Computed values

At the DFT (r2SCAN) level, EuZnIn [Imm2, #44] (remark: another spin order may be lower) shows a magnetic moment of 7.16 μB/formula unit.
At the DFT (r2SCAN) level, Li6Pt7Al16 [R-3m, #166] shows a magnetic moment of 0.00 μB/formula unit.
At the MVS level, NbCu7 [Fm-3m, #225] shows a magnetic moment of 1.97 μB/formula unit.
At the DFT (r2SCAN) level, LuScSi2O7 [C2, #5] shows a magnetic moment of 0.00 μB/formula unit.
According to DFT (r2SCAN), Sc3MgZr2 [P4/mmm, #123] has a magnetic moment of 0.00 μB/formula unit.
According to DFT (LDA), MnFePt6 [P4/mmm, #123] has a magnetic moment of 8.29 μB/formula unit.
At the r2SCAN+rVV10 level, MgV2Se4 [P-3m1] (remark: the magnetic order is undecided) shows a magnetic moment of 0.00 μB/formula unit.
At the r2SCAN+D3 level, AgCu2TaTe4 [P-42m, #111] shows a magnetic moment of 0.00 μB/formula unit.
According to DFT (r2SCAN), YCoCdZn3 [R3m, #160] (remark: the magnetic order is undecided) has a magnetic moment of 0.00 μB/formula unit.
According to DFT (r2SCAN), K2InGaS4 [C2/c] has a magnetic moment of 0.00 μB/formula unit.
At the DFT (r2SCAN) level, Ba2InGaO5 [Imma] shows a magnetic moment of 0.00 μB/formula unit.
At the r2SCAN+rVV10 level, Cu2MnTe3 [Pmmn, #59] shows a magnetic moment of 3.49 μB/formula unit.
At the DFT (PBE) level, B20 manganese monosilicide shows a magnetic moment of 0.93 μB/formula unit.
According to hybrid DFT (HSE06), Yb2AlTaO6 [P2_1/c, #14] has a magnetic moment of 0.00 μB/formula unit.
According to hybrid DFT (HSE06), La3Ga5O12 (lanthanum gallium garnet) [Ia-3d, #230] has a magnetic moment of 0.00 μB/formula unit.
According to r2SCAN+U+rVV10, Rb2NiMnBr6 [Fm-3m, #225] has a magnetic moment of 3.0 μB/formula unit.